First-principles data

- Zr₃O₃N₂ (Cmcm), vacant O site, site 8f at 0 0.04 0.12, in the growth that favours it most: r2SCAN with HSE06 band edges (remark: further charges may be stable) E_form at the VBM (q = +2) -2.82 eV, E_form at the VBM (q = 0) 2.34 eV
- V₂O₃(SeO₄)₂ (C2/c), N on the O site, site 8f at 0.24 0.15 0.28, in equilibrium with the phases into which the crystal would decompose: r2SCAN with HSE06 band edges (remark: further charges may be stable) E_form at the VBM (q = 0) 3.98 eV, E_form at the VBM (q = -1) 7.50 eV